{"compound": "half-Heusler yttrium palladium bismuthide", "space_group": "F-43m", "system": "point defect Te_Bi", "method": "HSE06", "remark": "further charges may be stable", "transition level above valence band (+1/0) [eV]": 0.28, "transition level below conduction band (+1/0) [eV]": 0.02}
{"compound": "alpha-V2O5", "space_group": "Pmmn", "system": "interstitial O", "method": "DD-RSH-CAM", "remark": "further charges may be stable", "transition level above valence band (0/-2) [eV]": 3.59, "transition level below conduction band (0/-2) [eV]": 0.89}
{"compound": "K3ErSi3O10H2", "space_group": "Pnma", "system": "point defect Ba_K, 4c site (0.13, 0.25, 0.08)", "method": "HSE06", "remark": "4f levels left out", "transition level above valence band (+1/0) [eV]": 6.44, "transition level below conduction band (+1/0) [eV]": 0.10}
{"compound": "Pb2CuO9PS", "space_group": "P2_1/m", "system": "point defect V_O, Wyck. 2e, frac. coords [0.11, 0.25, 0.58]", "method": "HSE06", "remark": "further charges may be stable", "transition level above valence band (+2/+1) [eV]": 1.34, "transition level below conduction band (+2/+1) [eV]": 1.01}
{"compound": "triclinic CaSi2O5", "system": "point defect V_O, on the 2i (0.07, 0.2, 0.39) site", "method": "HSE06", "transition level above valence band (+2/0) [eV]": 3.61, "transition level below conduction band (+2/0) [eV]": 3.33, "transition level above valence band (0/-1) [eV]": 6.44, "transition level below conduction band (0/-1) [eV]": 0.49, "transition level above valence band (-1/-2) [eV]": 6.58, "transition level below conduction band (-1/-2) [eV]": 0.35}
{"compound": "Ca2Sb2S5", "space_group": "P2_1/c", "system": "point defect Sb_i", "method": "r2SCAN+rVV10 with HSE06 band edges", "remark": "further charges may be stable", "transition level above valence band (0/-1) [eV]": 1.69, "transition level below conduction band (0/-1) [eV]": 0.45}
{"compound": "ceria (ceric oxide)", "space_group": "Fm-3m", "system": "point defect Cr_i", "method": "r2SCAN with HSE06 band edges", "remark": "further charges may be stable", "transition level above valence band (+3/+2) [eV]": 2.37, "transition level below conduction band (+3/+2) [eV]": 1.14}
{"compound": "antiperovskite BiSr3N", "system": "point defect O_N", "method": "HSE06", "transition level above valence band (+1/0) [eV]": 0.92, "transition level below conduction band (+1/0) [eV]": 0.00}
{"compound": "MoMg3N4", "space_group": "Pmn2_1", "system": "point defect N_i", "method": "DD-RSH-CAM", "remark": "further charges may be stable", "transition level above valence band (0/-1) [eV]": 3.59, "transition level below conduction band (0/-1) [eV]": 1.52, "transition level above valence band (-1/-3) [eV]": 4.89, "transition level below conduction band (-1/-3) [eV]": 0.22}
{"compound": "TiGa4O8", "space_group": "C2/m", "system": "point defect Ti_i", "method": "HSE06", "transition level above valence band (+3/+2) [eV]": 3.53, "transition level below conduction band (+3/+2) [eV]": 0.73}
{"compound": "HgAg2SiS4", "space_group": "I-42m", "system": "point defect S_Hg", "method": "r2SCAN with HSE06 band edges", "remark": "further charges may be stable", "transition level above valence band (0/-2) [eV]": 1.17, "transition level below conduction band (0/-2) [eV]": 0.36}
{"compound": "Cd2HgTe3", "space_group": "Cmc2_1", "system": "point defect Te_Hg", "method": "DD-RSH-CAM", "transition level above valence band (+2/+1) [eV]": 0.18, "transition level below conduction band (+2/+1) [eV]": 1.22, "transition level above valence band (+1/0) [eV]": 0.40, "transition level below conduction band (+1/0) [eV]": 1.00, "transition level above valence band (0/-2) [eV]": 1.29, "transition level below conduction band (0/-2) [eV]": 0.11}
{"compound": "Mo2ZnO7", "space_group": "P2_1", "system": "point defect Al_Zn", "method": "HSE06", "remark": "further charges may be stable", "transition level above valence band (+1/0) [eV]": 4.02, "transition level below conduction band (+1/0) [eV]": 0.83}
{"compound": "beta-Y2Si2O7", "space_group": "C2/m", "system": "Ni on Y's site", "method": "HSE06", "transition level above valence band (0/-1) [eV]": 0.86, "transition level below conduction band (0/-1) [eV]": 5.73, "transition level above valence band (-1/-2) [eV]": 5.53, "transition level below conduction band (-1/-2) [eV]": 1.06}
{"compound": "RuYNaH6", "space_group": "F-43m", "system": "point defect Ru_Y", "method": "HSE06", "transition level above valence band (-1/-2) [eV]": 3.58, "transition level below conduction band (-1/-2) [eV]": 0.37}
{"compound": "Sc6TeO12", "space_group": "R-3", "system": "point defect O_i", "method": "HSE06", "transition level above valence band (+2/+1) [eV]": 0.60, "transition level below conduction band (+2/+1) [eV]": 4.80, "transition level above valence band (+1/0) [eV]": 1.22, "transition level below conduction band (+1/0) [eV]": 4.18, "transition level above valence band (0/-2) [eV]": 2.71, "transition level below conduction band (0/-2) [eV]": 2.70}
{"compound": "zirconium(IV) molybdate", "space_group": "P-3m1", "system": "point defect V_O", "method": "HSE06", "remark": "further charges may be stable; The perfect crystal gains by a distortion that a defect or a carrier set off in another calculation, so it is probably unstable at 0 K, and these numbers are for the undistorted form", "transition level above valence band (+1/0) [eV]": 3.57, "transition level below conduction band (+1/0) [eV]": 1.05}
{"compound": "alpha-phosphorus(V) nitride", "space_group": "C2/c", "system": "point defect Si_N, at (0.14, 0.36, 0.9), Wyckoff 8f", "method": "HSE06", "transition level above valence band (0/-1) [eV]": 1.65, "transition level below conduction band (0/-1) [eV]": 3.41}
{"compound": "InSiTe3", "space_group": "C2/m", "system": "point defect H_i", "method": "r2SCAN+rVV10 with HSE06 band edges", "remark": "further charges may be stable", "transition level above valence band (+1/-1) [eV]": 0.98, "transition level below conduction band (+1/-1) [eV]": 0.11}
{"compound": "Ta2O5 glass", "system": "point defect Mg_i, averaged over sites", "method": "r2SCAN", "remark": "the same calculation in HSE06 failed its lab check; a learned potential made the glass", "transition level above valence band (+2/+1) [eV]": 3.49, "transition level above valence band (+1/0) [eV]": 3.54, "transition level above valence band (+2/0) [eV]": 3.51}
{"compound": "SnTi3O8", "space_group": "Immm", "system": "point defect V_O, on the 4i (0, 0, 0.31) site", "method": "DD-RSH-CAM", "remark": "further charges may be stable; By its imaginary polar vibration the perfect crystal would distort at 0 K, and these numbers are for the undistorted form", "transition level above valence band (+2/+1) [eV]": 3.61}
{"compound": "cadmium(II) telluride", "system": "point defect V_Te", "method": "DD-RSH-CAM", "remark": "further charges may be stable", "transition level above valence band (+2/0) [eV]": 1.14, "transition level below conduction band (+2/0) [eV]": 0.83}
{"compound": "monoclinic sodium metathioantimonite", "space_group": "C2/c", "system": "point defect F_S", "method": "r2SCAN with HSE06 band edges", "remark": "further charges may be stable", "transition level above valence band (+1/-1) [eV]": 0.90, "transition level below conduction band (+1/-1) [eV]": 0.68}
{"compound": "hafnium(IV) oxide", "space_group": "Pca2_1", "system": "point defect Ag_Hf", "method": "HSE06", "transition level above valence band (+1/0) [eV]": 0.28, "transition level below conduction band (+1/0) [eV]": 5.80, "transition level above valence band (0/-1) [eV]": 1.12, "transition level below conduction band (0/-1) [eV]": 4.96, "transition level above valence band (-1/-2) [eV]": 1.72, "transition level below conduction band (-1/-2) [eV]": 4.37}
{"compound": "GaAgTeSe", "space_group": "Cc", "system": "point defect V_Ga", "method": "r2SCAN+rVV10 with HSE06 band edges", "remark": "further charges may be stable", "transition level above valence band (-2/-3) [eV]": 1.07, "transition level below conduction band (-2/-3) [eV]": 0.22}
{"compound": "SnCd2SiP4", "space_group": "I-4", "system": "point defect As_Si", "method": "HSE06", "transition level above valence band (+1/0) [eV]": 1.51, "transition level below conduction band (+1/0) [eV]": 0.45, "transition level above valence band (0/-1) [eV]": 1.81, "transition level below conduction band (0/-1) [eV]": 0.14}
{"compound": "β-K2SO4-type dibarium silicate", "system": "point defect Cl_O, 4c site (0.19, 0.25, 0.43)", "method": "HSE06", "remark": "further charges may be stable", "transition level above valence band (+1/-1) [eV]": 4.92, "transition level below conduction band (+1/-1) [eV]": 1.51}
{"compound": "AgBiF4", "space_group": "P4/mmm", "system": "O on F's site", "method": "r2SCAN with HSE06 band edges", "remark": "further charges may be stable", "transition level above valence band (0/-1) [eV]": 1.70, "transition level below conduction band (0/-1) [eV]": 2.11}
{"compound": "AgBaAs", "space_group": "P6_3/mmc", "system": "point defect Sr_Ag", "method": "HSE06", "transition level above valence band (+1/0) [eV]": 0.69, "transition level below conduction band (+1/0) [eV]": 0.00}
{"compound": "WYN3", "space_group": "P2_1/m", "system": "point defect Zr_Y", "method": "HSE06", "transition level above valence band (+1/0) [eV]": 2.36, "transition level below conduction band (+1/0) [eV]": 0.03}
{"compound": "Ca4GeN4", "space_group": "P2_1/c", "system": "point defect Ni_Ge", "method": "HSE06", "transition level above valence band (-1/-2) [eV]": 2.20, "transition level below conduction band (-1/-2) [eV]": 0.25}
{"compound": "m-lanthanum orthovanadate", "system": "point defect Mo_V", "method": "HSE06", "transition level above valence band (+1/0) [eV]": 4.00, "transition level below conduction band (+1/0) [eV]": 1.15}